DFT results

According to r²SCAN, Bi2O2S [Pnnm] (remark: without LO-TO splitting) has a highest Γ-point phonon frequency of 546 cm^-1.

At the HSE06 level, Se_Br in Ba3InSe4Br [I4/mcm] shows a (+1/+3) transition level above the valence band of 0.32 eV, a (+1/+3) transition level below the conduction band of 2.83 eV, a (-1/+1) transition level above the valence band of 0.72 eV and a (-1/+1) transition level below the conduction band of 2.43 eV.

At the LDA level, Pb5S3Se2 [Immm] (remark: doubtful: the gap is so narrow that the bands may be inverted) shows an electron effective mass of 0.11 mₑ.

According to r²SCAN, SrNb2O5 [Cmmm] has an isotropic aggregate V_S of 4.109 km s⁻¹ and an elastic Debye temperature θ_D of 589.3 K.

At the r²SCAN level, Cd3BeSSe3 [P3m1] shows an elastic constant C44 of 11.29 GPa.

According to HSE06, ScAlN2 [I41/amd] (-3% biaxial strain in the (110) plane) has a relative change in the (110) interplanar spacing of 1.644 %.

According to HSE06 with spin–orbit coupling, hole-type charge carriers in ScTaO4 [P2_1/c] has a thermoelectric power (TEP) at 300 K with doping of 1e+18 per cubic centimetre of 598 μV/K, a thermoelectric power (TEP) at 300 K with doping of 1e+19 per cubic centimetre of 400 μV/K, a thermoelectric power (TEP) at 300 K with doping of 1e+20 per cubic centimetre of 209 μV/K and a thermoelectric power (TEP) at 300 K with doping of 1e+21 per cubic centimetre of 64 μV/K.

According to r²SCAN, the (21-31) surface of SrPd2Pt3 [P6/mmm] has a surface energy σ of 1.61 J/m².